First-principles data

Calculations on electrons in KSn2(PO4)3 in R-3 with HSE06+SOC yield a 900 K Seebeck coefficient when doped to 1e+18 carriers per cubic centimeter of -555 μV K⁻¹, a 900 K Seebeck coefficient when doped to 1e+19 carriers per cubic centimeter of -358 μV K⁻¹ and a 900 K Seebeck coefficient when doped to 1e+20 carriers per cubic centimeter of -173 μV K⁻¹.

Calculations on electron carriers in K2ZnSi2O6 in #20 with r2SCAN+SOC yield a 900 K Seebeck coefficient when doped to 1e+18 carriers per cubic centimeter of -538 μV K⁻¹, a 900 K Seebeck coefficient when doped to 1e+19 carriers per cubic centimeter of -341 μV K⁻¹ and a 900 K Seebeck coefficient when doped to 1e+20 carriers per cubic centimeter of -159 μV K⁻¹.

With HSE06+SOC, we obtain for mobile holes (h⁺) in CaGeSe2 in #6 a 900 K Seebeck coefficient when doped to 1e+18 carriers per cubic centimeter of 587 μV K⁻¹, a 900 K Seebeck coefficient when doped to 1e+19 carriers per cubic centimeter of 397 μV K⁻¹, a 900 K Seebeck coefficient when doped to 1e+20 carriers per cubic centimeter of 225 μV K⁻¹ and a 900 K Seebeck coefficient when doped to 1e+21 carriers per cubic centimeter of 97 μV K⁻¹.

Calculations on mobile holes (h⁺) in CaInBr3 in #63 with r2SCAN+SOC yield a 900 K Seebeck coefficient when doped to 1e+18 carriers per cubic centimeter of 711 μV K⁻¹, a 900 K Seebeck coefficient when doped to 1e+19 carriers per cubic centimeter of 513 μV K⁻¹, a 900 K Seebeck coefficient when doped to 1e+20 carriers per cubic centimeter of 318 μV K⁻¹ and a 900 K Seebeck coefficient when doped to 1e+21 carriers per cubic centimeter of 141 μV K⁻¹.

Calculations on mobile holes (h⁺) in gallium tantalate in #12 with r2SCAN+SOC yield a 900 K Seebeck coefficient when doped to 1e+18 carriers per cubic centimeter of 850 μV K⁻¹, a 900 K Seebeck coefficient when doped to 1e+19 carriers per cubic centimeter of 652 μV K⁻¹, a 900 K Seebeck coefficient when doped to 1e+20 carriers per cubic centimeter of 453 μV K⁻¹ and a 900 K Seebeck coefficient when doped to 1e+21 carriers per cubic centimeter of 256 μV K⁻¹.

Calculations on electron carriers in scandium dioxide in #12 with HSE06+SOC yield a 900 K Seebeck coefficient when doped to 1e+18 carriers per cubic centimeter of -786 μV K⁻¹, a 900 K Seebeck coefficient when doped to 1e+19 carriers per cubic centimeter of -588 μV K⁻¹, a 900 K Seebeck coefficient when doped to 1e+20 carriers per cubic centimeter of -390 μV K⁻¹ and a 900 K Seebeck coefficient when doped to 1e+21 carriers per cubic centimeter of -196 μV K⁻¹.

With HSE06+SOC, we obtain for mobile holes (h⁺) in Bi8Te9 in #166 a 900 K Seebeck coefficient when doped to 1e+18 carriers per cubic centimeter of -40 μV K⁻¹, a 900 K Seebeck coefficient when doped to 1e+19 carriers per cubic centimeter of -37 μV K⁻¹, a 900 K Seebeck coefficient when doped to 1e+20 carriers per cubic centimeter of -14 μV K⁻¹ and a 900 K Seebeck coefficient when doped to 1e+21 carriers per cubic centimeter of 52 μV K⁻¹.

With HSE06+SOC, we obtain for electron carriers in Rb2KYF6 in #14 a 900 K Seebeck coefficient when doped to 1e+18 carriers per cubic centimeter of -556 μV K⁻¹, a 900 K Seebeck coefficient when doped to 1e+19 carriers per cubic centimeter of -359 μV K⁻¹ and a 900 K Seebeck coefficient when doped to 1e+20 carriers per cubic centimeter of -174 μV K⁻¹.

Calculations on mobile holes (h⁺) in barium calcium tungstate in #12 with HSE06+SOC yield a 900 K Seebeck coefficient when doped to 1e+18 carriers per cubic centimeter of 871 μV K⁻¹, a 900 K Seebeck coefficient when doped to 1e+19 carriers per cubic centimeter of 673 μV K⁻¹, a 900 K Seebeck coefficient when doped to 1e+20 carriers per cubic centimeter of 474 μV K⁻¹ and a 900 K Seebeck coefficient when doped to 1e+21 carriers per cubic centimeter of 276 μV K⁻¹.

With HSE06+SOC, we obtain for mobile holes (h⁺) in InNb3O9 in #4 (remark: The holes are so heavy that they may hop rather than move in bands, which the calculation assumes) a 900 K Seebeck coefficient when doped to 1e+18 carriers per cubic centimeter of 868 μV K⁻¹, a 900 K Seebeck coefficient when doped to 1e+19 carriers per cubic centimeter of 670 μV K⁻¹, a 900 K Seebeck coefficient when doped to 1e+20 carriers per cubic centimeter of 471 μV K⁻¹ and a 900 K Seebeck coefficient when doped to 1e+21 carriers per cubic centimeter of 274 μV K⁻¹.

With HSE06+SOC, we obtain for electron carriers in strontium metavanadate in #62 (remark: The electrons are so heavy that they may hop rather than move in bands, which the calculation assumes) a 900 K Seebeck coefficient when doped to 1e+18 carriers per cubic centimeter of -888 μV K⁻¹, a 900 K Seebeck coefficient when doped to 1e+19 carriers per cubic centimeter of -690 μV K⁻¹, a 900 K Seebeck coefficient when doped to 1e+20 carriers per cubic centimeter of -492 μV K⁻¹ and a 900 K Seebeck coefficient when doped to 1e+21 carriers per cubic centimeter of -290 μV K⁻¹.

Calculations on electron carriers in alpha-gallium orthoarsenate with HSE06+SOC yield a 900 K Seebeck coefficient when doped to 1e+18 carriers per cubic centimeter of -528 μV K⁻¹, a 900 K Seebeck coefficient when doped to 1e+19 carriers per cubic centimeter of -331 μV K⁻¹ and a 900 K Seebeck coefficient when doped to 1e+20 carriers per cubic centimeter of -151 μV K⁻¹.

With r2SCAN+SOC, we obtain for electrons in NaCuTiS3 in Pnma (remark: The undoped crystal's own electrons and holes change the coefficient by 10 μV/K or more up to 10¹⁸ per cm³ at 300 K, up to 10²⁰ at 600 K and up to 10²⁰ at 900 K, and the second set's often at heavier doping and lower temperature too. Those values, of which some even have their sign reversed, hang on the gap, and on giving electrons and holes the same relaxation time. r2SCAN usually makes a gap too narrow. HSE06 gives these bands a gap of 0.96 eV) a 900 K Seebeck coefficient when doped to 1e+18 carriers per cubic centimeter of 31 μV K⁻¹, a 900 K Seebeck coefficient when doped to 1e+19 carriers per cubic centimeter of 16 μV K⁻¹, a 900 K Seebeck coefficient when doped to 1e+20 carriers per cubic centimeter of -111 μV K⁻¹ and a 900 K Seebeck coefficient when doped to 1e+21 carriers per cubic centimeter of -129 μV K⁻¹.

With r2SCAN+SOC, we obtain for electrons in BaLa2MgO5 in Immm a 900 K Seebeck coefficient when doped to 1e+18 carriers per cubic centimeter of -656 μV K⁻¹, a 900 K Seebeck coefficient when doped to 1e+19 carriers per cubic centimeter of -458 μV K⁻¹, a 900 K Seebeck coefficient when doped to 1e+20 carriers per cubic centimeter of -266 μV K⁻¹ and a 900 K Seebeck coefficient when doped to 1e+21 carriers per cubic centimeter of -107 μV K⁻¹.

Calculations on mobile holes (h⁺) in Ag3InAl2Se6 in #82 with HSE06+SOC yield a 900 K Seebeck coefficient when doped to 1e+18 carriers per cubic centimeter of 714 μV K⁻¹, a 900 K Seebeck coefficient when doped to 1e+19 carriers per cubic centimeter of 516 μV K⁻¹, a 900 K Seebeck coefficient when doped to 1e+20 carriers per cubic centimeter of 321 μV K⁻¹ and a 900 K Seebeck coefficient when doped to 1e+21 carriers per cubic centimeter of 146 μV K⁻¹.

With HSE06+SOC, we obtain for electron carriers in ordered Mg0.5Zn0.5Se in #33 a 900 K Seebeck coefficient when doped to 1e+18 carriers per cubic centimeter of -417 μV K⁻¹, a 900 K Seebeck coefficient when doped to 1e+19 carriers per cubic centimeter of -226 μV K⁻¹ and a 900 K Seebeck coefficient when doped to 1e+20 carriers per cubic centimeter of -80 μV K⁻¹.